DFT results

HISS gives Zr4B2TeSe (P-6m2) a unit cell volume of 145.3 Å³ and a number of formula units Z of 1.

DFT-r2SCAN predicts that δ-ZrH2 (Fm-3m) has a unit cell volume (Z = 4) of 110.5 Å³.

DFT-r2SCAN predicts that Hf2Ge (I4/mcm) has a unit cell volume of 229.1 Å³ and a number of formula units Z of 4.

r²SCAN+rVV10 gives Tl2MoO4 (C2) a unit cell volume (Z = 4) of 521.1 Å³ and a volume per atom of 18.61 Å³.

DFT-r2SCAN gives AgSbS (C2/m) a unit cell volume of 296.7 Å³ and a number of formula units Z of 4.

DFT-r2SCAN gives CuGa (C2/m) a unit cell volume (16 atoms) of 226.4 Å³.

DFT-r2SCAN predicts that K3BiO3 (I-43m) has a unit cell volume (Z = 8) of 1222 Å³.

PBE+D3(BJ) predicts that WNbTe4 (P21/m) has a unit cell volume (Z = 2) of 296.8 Å³.

PET-OMAD-S (machine-learned potential) gives Si3GeSn2 (Imm2) a unit cell volume of 298.3 Å³, a number of formula units Z of 2 and a volume per atom of 24.86 Å³.

HSEsol predicts that TlAsSe2 (P2_1/c) has a unit cell volume (Z = 16) of 1738 Å³.

DFT-r2SCAN gives MgPt3 (Pm-3m) a unit cell volume (4 atoms) of 60.64 Å³.

DFT-r2SCAN predicts that Mg3PdPt (Cmcm) has a unit cell volume of 333.8 Å³, a number of formula units Z of 4 and a volume per atom of 16.69 Å³.